Computed values

AgNi4O5 (space group C2/m)
functional: r2SCAN+U
volume of the unit cell: 195.6 Å³
number of formula units Z: 2

rhombohedral Cd2MgTeO6 (space group No. 146)
functional: r2SCANh
unit cell volume (hexagonal axes, Z = 3): 365.4 Å³